Calculated properties

Cu4CdZnSn2S8 (P-42m) | r2SCAN | distance to the convex hull: 10 meV atom⁻¹ | atomisation energy per atom: 3.56 eV per atom | crystallographic density Dx: 4.69 g/cm^3 | formation energy per atom including spin-orbit coupling: -0.543 eV per atom
tetragonal FePd4Zn (P4/mmm) | r2SCAN | density of states at the Fermi level: 0.39 per eV per atom
rhombohedral NaPrTe2 (R-3m) | r²SCAN+rVV10 (remark: 4f levels left out) | calculated E_gap: 1.38 eV
tetragonal Sr2Zn3Ga4Si (P-4m2), neutral vacant gallium site (Va_Ga) (site 3 of 3), 30-atom cell, chemical potentials of the pure elements | HSE06 (remark: doubtful: it includes the strain energy of another functional's geometry) | energy of formation: 0.96 eV
amorphous germanium-tellurium-selenium (31 at.% Ge, 56 at.% Te and 13 at.% Se) | r²SCAN+rVV10 (remark: a learned potential made the glass; its conductivities tend to be high) | Cahill-Pohl minimum thermal conductivity at 300 K: 0.26 W/mK | κ_min (Cahill-Pohl, high-T limit): 0.26 W/mK | longitudinal sound velocity vl: 2.30 km/s | transverse sound velocity: 1.25 km/s
m-zirconia, gallium–scandium complex (Ga_Zr–Sc_Zr) | HSE06 (remark: the host may rearrange around Ga_Zr–Sc_Zr(0); shallow levels aren't counted) | most positive stable charge state: 0 e
rhombohedral SmSI (R-3m) | r²SCAN+rVV10 | gravimetric heat capacity at constant volume (298 K): 0.229 J g⁻¹ K⁻¹
SnS2 (Ibam) | r²SCAN+rVV10 | electric field gradient (EFG) Vzz at tin nuclei: -6.69 ×10²¹ V/m² | asymmetry parameter of the electric field gradient at Sn: 0.82 | electric field gradient (EFG) Vzz at sulfur nuclei: -16.5 ×10²¹ V/m² | asymmetry parameter of the electric field gradient at S: 0.48 | abs(CQ) for S: 27.7 MHz | highest-frequency S NQR line: 14.4 MHz
CoRhAs (F-43m) | r2SCAN | reflectivity (450 nm): 52 % | reflectivity (550 nm): 59 % | reflectivity (633 nm): 62 % | reflectivity (650 nm): 62 %
triclinic Y4B3C4 (P-1) | r2SCAN | Y 4d projected DOS at the Fermi level (states/eV per Y atom): 0.25 | B 2p projected DOS at the Fermi level (states/eV per B atom): 0.11 | C 2p projected DOS at the Fermi level (states/eV per C atom): 0.10
In in Cu at 900 K | r2SCAN | grain-boundary segregation free energy ΔG_seg: -0.521 eV | solute segregation energy at the strongest trapping site: -0.925 eV | solute-induced volume change ΔV per solute atom: 9.81 Å^3
ScNbB3 (Cmcm) | r2SCAN | nearest-neighbour spacing d(B–B): 1.80 angstrom | nearest-neighbour Nb–B distance: 2.43 angstrom | nearest-neighbour Sc–B distance: 2.49 angstrom